Simulation summary

[r2SCAN+rVV10] tetragonal ZrO2 (001) with a tetragonal AlInP2 (001) [zincblende (100)] overlayer: interface separation energy = 0.474 J m-2, minimum atom–atom distance between film and substrate = 2.24 Å, interfacial dipole = 0.0875 eV
[r2SCAN+rVV10] cubic ZrN (100) with an α2-Ti3Al (10-10) overlayer: interface separation energy = 2.63 J m-2, minimum atom–atom distance between film and substrate = 2.10 Å, contact potential Vc = 2.03 eV
[r2SCAN+rVV10] cubic ZnS (100) with a tetragonal CaMoO4 (001) overlayer: interface separation energy = 0.80 J m-2, minimum atom–atom distance between film and substrate = 2.15 Å, interfacial dipole = -0.60 eV
[r2SCAN+rVV10] B-ended aluminium diboride-structured VB2 (0001) with an Ag (001) overlayer: work of interfacial separation per unit area = 2.41 J m-2, Wad (capped at 2γ_metal) = 2.41 J m-2, equilibrium wetting angle θeq = 31 degrees, interface spacing = 2.17 Å
[r2SCAN+rVV10] Fm-3m HfC(100) on Fm-3m ErAs(100): interface separation energy = 0.984 J m-2, minimum atom–atom distance between film and substrate = 2.76 Å, contact potential Vc = 0.0190 eV
[r2SCAN+rVV10] Fm-3m Pt(111) on I4/mmm NbPd3(112): interface separation energy = 4.85 J m-2, minimum atom–atom distance between film and substrate = 2.63 Å, contact potential Vc = 0.917 eV
[r2SCAN+rVV10] rhombohedral CuAlO2 (01-12) with a trigonal La2O3 (0001) overlayer: interface separation energy = 1.25 J m-2, minimum atom–atom distance between film and substrate = 1.80 Å, interfacial dipole = -0.922 eV
[r2SCAN+rVV10] I4/mmm NbPd3(112) on Fm-3m YH2(111): interface separation energy = 2.48 J m-2, minimum atom–atom distance between film and substrate = 1.90 Å, contact potential Vc = 2.03 eV
[r2SCAN+rVV10] orthorhombic YF3 (101) with a scheelite-type CaZnF4 (112) overlayer: interface separation energy = 1.09 J m-2, minimum atom–atom distance between film and substrate = 2.07 Å, interfacial dipole = 0.302 eV
[r2SCAN+rVV10] orthorhombic SrSnO3 (001) with a rhombohedral BiFeO3 (11-20) overlayer: interface separation energy = 2.88 J m-2, minimum atom–atom distance between film and substrate = 1.90 Å, interfacial dipole = -0.360 eV
[r2SCAN+rVV10] rhombohedral Bi2Te2S (0001) with a fcc Cu (111) overlayer (remark: this method failed a lab check: work of separation): interface separation energy = 0.940 J m-2
[r2SCAN+rVV10] L21 Co2MnAl (100) with a TiSi2 (010) (Cmcm) overlayer: interface separation energy = 4.76 J m-2, minimum atom–atom distance between film and substrate = 2.12 Å, contact potential Vc = 0.92 eV
[r2SCAN+rVV10] F-43m BP(100) on P4/nmm BaHBr(001): interface separation energy = 0.267 J m-2, minimum atom–atom distance between film and substrate = 3.49 Å, interfacial dipole = -0.404 eV
[r2SCAN+rVV10] orthorhombic perovskite-structured YAlO3 (100) with a Ru (0001) overlayer (remark: this method failed a lab check: a work of adhesion's change between two substrates): work of interfacial separation per unit area = 1.59 J m-2, Wad (capped at 2γ_metal) = 1.59 J m-2, equilibrium wetting angle θeq = 121 degrees
[r2SCAN+rVV10] litharge-structured PbO (001) with a Pt (001) overlayer (remark: this method failed a lab check: a work of adhesion's change between two substrates): work of interfacial separation per unit area = 1.43 J m-2, Wad (capped at 2γ_metal) = 1.43 J m-2, equilibrium wetting angle θeq = 115 degrees
[r2SCAN+rVV10] tetragonal Ba3TiS5 (001) with a fcc Ag (100) overlayer (remark: this method failed a lab check: work of separation): interface separation energy = 0.820 J m-2